Calculated properties

| crystal | space group | theory | result |
|---|---|---|---|
| Sc<sub>3</sub>Ti<sub>5</sub>C<sub>8</sub> | R-3m | DFT (PBEsol) | unit cell volume (hexagonal axes) 515.6 Å³; number of atoms in the cell 48; volume per atom 10.74 Å³ |
| TiAl3-type Pd<sub>3</sub>In | I4/mmm | AM05 | unit cell volume 124.9 Å³; number of formula units Z 2 |
| Pd<sub>3</sub>Ge | P6<sub>3</sub>/mmc | r2SCAN+rVV10 | volume of the unit cell (Z = 2) 116.7 Å³; volume per atom 14.58 Å³ |
| ScAu<sub>4</sub> | I4/m | SG4 | unit cell volume 171.8 Å³; number of atoms in the cell 10; volume per atom 17.18 Å³ |
| CoAl<sub>2</sub> | P-3m1 | DFT (PBEsol) | cell volume V (Z = 1) 40.13 Å³ |
| In<sub>2</sub>AlAs<sub>2</sub>Sb | Imm2 | PET-OMat-S (machine-learned potential) | volume of the conventional unit cell (Z = 2) 356.2 Å³; volume per atom 29.69 Å³ |
| La<sub>2</sub>Pd<sub>4</sub>Al<sub>3</sub>Ge | P-4m2 | r2SCAN meta-GGA | unit cell volume 196.4 Å³; number of formula units Z 1 |
| Ba<sub>4</sub>Mo<sub>13</sub>O<sub>14</sub>N<sub>7</sub> | R-3m | r2SCAN meta-GGA | volume of the conventional unit cell (hexagonal axes) 1423 Å³; number of atoms in the cell 114; volume per atom 12.48 Å³ |